DFT results

We ran PET-MAD-S 1.6 (machine-learned potential) on HgLi2GeS2Se2 (Fmm2) and found that its volume of the unit cell (32 atoms) is 735.8 Å³.

When Hf3ZrC4 (P4/mmm) is calculated with DFT (PBEsol), the cell volume (8 atoms) is 98.78 Å³ and the volume per atom is 12.35 Å³.